{"formula": "Fe2MnGa", "sg": "Fm-3m", "xc": "r²SCAN+rVV10", "local spin moment on Fe [μ_B]": 2.58, "local spin moment on Mn [μ_B]": 3.44}
{"formula": "m-ZrO2", "case": "La_Zr-F_i associate", "xc": "r²SCAN", "remark": "the host may rearrange around La_Zr–F_i(0)", "metastable acceptor level (-1/0) above E_v [eV]": 1.46}
{"formula": "Sn2HgCu5Te4Se4", "sg": "P-42m", "xc": "linear response in r²SCAN", "λ_ep (r2SCAN)": 0.11}
{"formula": "Sm4Ge3S12", "sg": "R3c", "case": "T/K = 300", "xc": "r²SCAN", "phonon thermal conductivity [W m-1 K-1]": 0.53, "isotopically pure κ_ph [W m-1 K-1]": 0.53, "phonon thermal conductivity for a grain size of 100 nm [W m-1 K-1]": 0.50, "lattice heat diffusivity [mm²/s]": 0.32, "C_V [MJ/(m³ K)]": 1.67, "anharmonic phonon linewidth as a percentage of phonon frequency (weighted by heat capacity)": 4.0}
{"formula": "Sc6As2Se3S", "sg": "C2/m", "xc": "r²SCAN", "bare plasma frequency ω_pl [eV]": 3.37, "root-mean-square Fermi velocity [×10⁵ m/s]": 4.55, "ρ_0λ product [×10⁻¹⁶ Ω m²]": 21.0, "minimum plasma energy ħω_p [eV]": 2.83, "maximum Drude plasma frequency [eV]": 3.91, "best-axis ρλ [×10⁻¹⁶ Ω m²]": 16.2}
{"formula": "C7H3NO4Pb", "sg": "P21/c", "xc": "HSE06", "computed monolayer bandgap E_g [eV]": 4.17}
{"formula": "Na2BaSrAs2", "sg": "P-4m2", "xc": "PBEsol", "remark": "doubtful", "average electronic part of the relative permittivity": 6.810, "polarization-averaged long-wavelength refractive index": 2.610}
{"formula": "Sn3O4", "sg": "P21/c", "xc": "r²SCAN+rVV10", "volume per atom [Å3/atom]": 16.1}
{"formula": "Tl(0001) on an Al2O3(01−12) (corundum type) substrate", "xc": "r²SCAN+rVV10", "remark": "this method failed a lab check: a work of adhesion's change between two substrates", "work of separation (WoS) [J/m2]": 0.520, "adhesion work (no more than twice the surface energy of the metal) [J/m2]": 0.521, "Young contact angle θ_Y [degrees]": 83.6}
{"formula": "intermetallic Pd3Sn4 (10-11)", "sg": "R-3m", "case": "7.3 Å slab", "xc": "r²SCAN", "remark": "doubtful", "DOS within ~0.2 eV of E_F [states/eV per atom]": 0.414}
{"formula": "AgInTe2", "sg": "I-42d", "xc": "r²SCAN with spin–orbit coupling", "remark": "The undoped crystal's own electrons and holes change the coefficient by 10 μV/K or more up to 10¹⁸ per cm³ at 600 K and up to 10¹⁹ at 900 K, and the second set's often at heavier doping and lower temperature too. Those values, of which some even have their sign reversed, hang on the gap, and on giving electrons and holes the same relaxation time. r2SCAN usually makes a gap too narrow. HSE06 gives these bands a gap of 0.79 eV", "intrinsic Seebeck coefficient along the a axis at 300 K [μV/K]": -541, "intrinsic Seebeck coefficient along the a axis at 600 K [μV/K]": -260, "intrinsic Seebeck coefficient along the a axis at 900 K [μV/K]": -170, "intrinsic Seebeck coefficient along the c axis at 300 K [μV/K]": -478, "intrinsic Seebeck coefficient along the c axis at 600 K [μV/K]": -254, "intrinsic Seebeck coefficient along the c axis at 900 K [μV/K]": -166}
{"formula": "C6H4Ag2N2O5", "sg": "P21/c", "case": "small electron polaron", "xc": "r²SCAN+rVV10", "E_trap [eV]": 0.49, "trap level below the conduction band edge [eV]": 0.98, "energy cost of the lattice distortion [eV]": 0.49, "barrier height for site-to-site hopping [eV]": 0.09}